Computed values

Q: What does optB88-vdW give for CSe2 (Cmce, orthorhombic)?
A: The energy difference ΔE with respect to the Pbcn phase is -12.10 meV/atom.